DFT results

The (11-20) surface plane of Ni4Al3Ge [R3, no. 146] (top layer Al, then NiGe) was studied in r²SCAN, where its work function equals 4.67 eV.
The (100) surface of YbNi2Ge2 [I4/mmm] (4.0 Å film) was studied in TASK, where its work function equals 3.92 eV.
A (10-10)-oriented slab of ScZr2N3 (film thickness ~11 Å, {211}-oriented with respect to the parent cubic axes, O in place of the outermost N) was studied in BEEF-vdW, where its work function equals 3.89 eV.
The (11-20) surface plane of Y3Mg3Ir2Pt [P-62m, no. 189] (top layer half a layer of Mg, then 2 Y) was studied in r²SCAN, where its work function equals 2.90 eV.
Within r²SCAN, the (100) surface plane of Ca2Fe2Si2C [C2/m, no. 12] (top layer Si, then Fe) is found to have a work function of 4.67 eV.
Within r²SCAN, the (101) surface of SrIn4 [I4/mmm] (ending in half a plane of Sr over In) is found to have a work function of 3.21 eV.
The (110) surface plane of La2AsSe [P4/mmm, no. 123] (thickness t = 9.1 Å) was studied in r2SCAN+SOC (remark: doubtful), where its work function equals 2.71 eV.
Within r²SCAN, the (0001) surface plane of LaMg2 [P63/mmc, no. 194] (top layer half a layer of La, then Mg) is found to have a work function of 3.17 eV.
Within HSE, the (100) surface plane of MgPd8 [I4/mmm, no. 139] (thickness t = 8.3 Å) is found to have a work function of 4.48 eV.
The (001) surface plane of VAu5 [Cmmm, no. 65] (top layer 3 Au, then VAu2) was studied in r²SCAN, where its work function equals 4.87 eV.
The (105) surface of La2GeS [I41/amd] was studied in r²SCAN, where its work function equals 2.99 eV.
Within r²SCAN, the (111) surface plane of CsCl-type ScPd (top layer Pd, then Sc) is found to have a work function of 3.94 eV.
The (010) surface plane of Hf2TiIr3Zn3 [Cmcm, no. 63] was studied in r²SCAN, where its work function equals 4.14 eV.
The (11-21) surface plane of ScFeOs2Al2 [P-3m1, no. 164] was studied in r²SCAN, where its work function equals 3.85 eV.
The (11-20) surface plane of CoCuSn2 [P-6m2, no. 187] (thickness t = 6.0 Å) was studied in GGA-PBEsol, where its work function equals 4.45 eV.
Within r²SCAN, the (10-10) surface plane of Hf3Al3C5 [P63/mmc, no. 194] (top layer Al2C (out of Hf2Al2C3), then AlC2 (out of Hf2Al2C4), 2 Hf (out of Hf2Al2C3), Al2C3 (out of Hf2Al2C3), Hf2AlC2 (out of Hf2Al2C4), Hf2C2 (out of Hf2Al2C3) and Hf2Al2C3) is found to have a work function of 3.10 eV.
Within r²SCAN, the (001) surface of D022 TaPt3 [I4/mmm] is found to have a work function of 4.63 eV.
The (10-11) surface plane of TiNbGaC [P-6m2, no. 187] (top layer Nb, then C) was studied in r²SCAN, where its work function equals 3.47 eV.
Within r²SCAN, the (21-1) surface plane of Fe2Al3 [C2/m, no. 12] is found to have a work function of 4.48 eV.
The (10-11) surface plane of CaLa2C [P-3m1, no. 164] (top layer Ca, then La) was studied in r²SCAN, where its work function equals 2.64 eV.
The (10-11) surface plane of Sc4IrZnGa2 [R-3m, no. 166] (top layer Zn, then Sc) was studied in r²SCAN, where its work function equals 3.94 eV.
Within r²SCAN, the (10-10) surface plane of LaZnGa [P63/mmc, no. 194] (top layer 2 La, then ZnGa) is found to have a work function of 2.38 eV.
Within r²SCAN, the (001) surface plane of CaAuSi [Imm2, no. 44] (top layer half a layer of Ca, then Ca and 2 Si) is found to have a work function of 2.55 eV.
The (10-10) surface plane of Ba2Sr7 [P-3m1, no. 164] (thickness t = 11.6 Å) was studied in r²SCAN, where its work function equals 2.41 eV.